Calculated properties

According to PBE0, Zn₂Ca (Imma) has a volume of the conventional unit cell (Z = 4) of 259.1 Å³ and a volume per atom of 21.59 Å³.

At the SevenNet-0+D3(BJ) (machine-learned potential) level, orthorhombic silicon diselenide (remark: doubtful: it relaxed to a cell whose proportions differ from the given one's by over 8%) shows a volume of the conventional unit cell of 320.0 Å³ and a number of atoms in the cell of 12.

According to DFT-PBEsol, WGeSi (P4/nmm) has a volume of the conventional unit cell of 89.04 Å³ and a number of formula units Z of 2.

According to DFT-r2SCAN, Sr4MgRe2O12 (R-3m) has a volume of the conventional unit cell (hexagonal axes) of 710.8 Å³, a number of formula units Z of 3 and a volume per atom of 12.47 Å³.